Simulation summary

r²SCAN+rVV10 predicts that BaSrAgBi in #216 (at 300 K) has a κ_lat of 0.97 W/m·K, a phonon thermal conductivity of the isotopically pure crystal of 0.97 W/m·K, a lattice thermal conductivity at a crystallite size of 100 nm of 0.81 W/m·K, a lattice thermal diffusivity αL of 0.80 mm²/s, a CV of 1.20 MJ/(m³ K) and a heat-capacity-weighted anharmonic phonon linewidth as a percentage of frequency of 4.1. r2SCAN meta-GGA gives cadmium oxide (CdO) in #225 (at 300 K) a κ_lat of 12 W/m·K, a phonon thermal conductivity of the isotopically pure crystal of 12 W/m·K, a lattice thermal conductivity at a crystallite size of 100 nm of 6.2 W/m·K, a lattice thermal diffusivity αL of 4.2 mm²/s, a CV of 2.83 MJ/(m³ K) and a heat-capacity-weighted anharmonic phonon linewidth as a percentage of frequency of 5.6. r2SCAN meta-GGA predicts that Zn2InCr3S8 in #166 (at 600 K) has a lattice thermal conductivity κL in the a direction of 5.5 W/m·K, a κL along b of 5.5 W/m·K and a κL,c of 4.9 W/m·K. r2SCAN meta-GGA predicts that orthorhombic antiperovskite Ca3PN (at 300 K) has a κ_lat of 3.3 W/m·K, a phonon thermal conductivity of the isotopically pure crystal of 3.3 W/m·K, a lattice thermal conductivity at a crystallite size of 100 nm of 2.6 W/m·K, a lattice thermal diffusivity αL of 1.9 mm²/s, a CV of 1.77 MJ/(m³ K) and a heat-capacity-weighted anharmonic phonon linewidth as a percentage of frequency of 2.6. r²SCAN+rVV10 predicts that Rb2PtS2 in Immm (at 300 K) has a lattice thermal conductivity κL in the a direction of 7.9 W/m·K, a κL along b of 2.0 W/m·K and a κL,c of 2.1 W/m·K. r2SCAN meta-GGA gives ordered Hf0.25Zr0.75O2 in #2 (at 600 K) a lattice thermal conductivity κL in the a direction of 4.4 W/m·K, a κL along b of 4.0 W/m·K and a κL,c of 4.9 W/m·K. r2SCAN meta-GGA predicts that Mg2GaO2(BO3) in #55 (at 300 K) has a κ_lat of 12 W/m·K, a phonon thermal conductivity of the isotopically pure crystal of 12 W/m·K, a lattice thermal conductivity at a crystallite size of 100 nm of 8.2 W/m·K, a lattice thermal diffusivity αL of 4.0 mm²/s, a CV of 2.95 MJ/(m³ K) and a heat-capacity-weighted anharmonic phonon linewidth as a percentage of frequency of 1.4. r2SCAN meta-GGA gives SrCa5S6 in #12 (at 300 K) a κ_lat of 9.6 W/m·K, a phonon thermal conductivity of the isotopically pure crystal of 9.9 W/m·K, a lattice thermal conductivity at a crystallite size of 100 nm of 5.8 W/m·K, a lattice thermal diffusivity αL of 6.0 mm²/s, a CV of 1.61 MJ/(m³ K) and a heat-capacity-weighted anharmonic phonon linewidth as a percentage of frequency of 0.78. r2SCAN meta-GGA gives Ti8C5 in R-3m (at 600 K) (remark: metallic, and in good metals electrons carry most of the heat; by r2SCAN, their part is 17 W/(m K) at 300 K; the lattice part leaves out scattering by electrons, so may be too high) a κ_lat of 19 W/m·K, a phonon thermal conductivity of the isotopically pure crystal of 20 W/m·K, a lattice thermal conductivity at a crystallite size of 100 nm of 11 W/m·K, a lattice thermal diffusivity αL of 6.2 mm²/s, a CV of 3.07 MJ/(m³ K) and a heat-capacity-weighted anharmonic phonon linewidth as a percentage of frequency of 1.1. r²SCAN+U predicts that ZnCoFe4O8 in #216 (at 300 K) has a κ_lat of 21 W/m·K, a phonon thermal conductivity of the isotopically pure crystal of 21 W/m·K, a lattice thermal conductivity at a crystallite size of 100 nm of 8.6 W/m·K, a lattice thermal diffusivity αL of 7.2 mm²/s, a CV of 2.98 MJ/(m³ K) and a heat-capacity-weighted anharmonic phonon linewidth as a percentage of frequency of 1.7. r2SCAN meta-GGA predicts that NiPdSi2 in #11 (at 600 K) (remark: metallic, and in good metals electrons carry most of the heat; by r2SCAN, their part is 47 W/(m K) at 300 K; the lattice part leaves out scattering by electrons, so may be too high) has a lattice thermal conductivity κL in the a direction of 3.0 W/m·K, a κL along b of 2.7 W/m·K and a κL,c of 3.1 W/m·K. r2SCAN meta-GGA gives reedmergnerite (NaSi3BO8) (at 300 K) a κ_lat of 3.8 W/m·K, a phonon thermal conductivity of the isotopically pure crystal of 3.8 W/m·K, a lattice thermal conductivity at a crystallite size of 100 nm of 2.9 W/m·K, a lattice thermal diffusivity αL of 1.7 mm²/s, a CV of 2.18 MJ/(m³ K) and a heat-capacity-weighted anharmonic phonon linewidth as a percentage of frequency of 2.6.